Calculated properties

Compound & Symmetry & Functional & Energy above hull [meV/atom] & Cohesive energy [eV/atom] & States at Fermi level [per eV per atom] & Unenhanced Sommerfeld coefficient [mJ/(mol K²)] & Density [g/cm³] \\
\hline
Ba$_{3}$Zn$_{5}$ & C2/m, #12 & r2SCAN & 82 & 1.82 & 0.57 & 10.72 & 5.38 \\
Mg14ZrCu & P-6m2 & r2SCAN & 62 & 2.06 & 0.39 & 14.6 & 2.39 \\
LaMnSi$_{2}$ & P2$_{1}$/m, #11 & r2SCAN & 22 & 4.76 & 0.47 & 4.40 & 5.31 \\
Mn3RhAs4 & P2/m & r2SCAN & 47 & 3.76 & 0.34 & 6.40 & 6.81 \\